DFT results

antiperovskite Ho$_3$InN was studied in DFT-r2SCAN, where its mean Bader effective charge Q$_B$ of Ho equals 1.39 e, its mean Bader effective charge Q$_B$ of In equals -2.17 e and its mean Bader effective charge Q$_B$ of N equals -2.01 e.
Within DFT-r2SCAN, Ni$_2$RuZnN in P4/mmm is found to have a mean Bader effective charge Q$_B$ of Ni of 0.33 e, a mean Bader effective charge Q$_B$ of Ru of 0.23 e, a mean Bader effective charge Q$_B$ of Zn of 0.34 e and a mean Bader effective charge Q$_B$ of N of -1.23 e.
Within r2SCAN+rVV10, C24H16Cl2CuN2O4 in P-1 is found to have a mean Bader effective charge Q$_B$ of N of -1.31 e, a mean Bader effective charge Q$_B$ of H of 0.10 e, a mean Bader effective charge Q$_B$ of Cu of 1.16 e, a mean Bader effective charge Q$_B$ of C of 0.23 e, a mean Bader effective charge Q$_B$ of O of -1.24 e and a mean Bader effective charge Q$_B$ of Cl of -0.28 e.
Within DFT-r2SCAN, Ti$_2$FeSb in P2$_1$/m is found to have a mean Bader effective charge Q$_B$ of Ti of 1.04 e, a mean Bader effective charge Q$_B$ of Fe of -0.76 e and a mean Bader effective charge Q$_B$ of Sb of -1.32 e.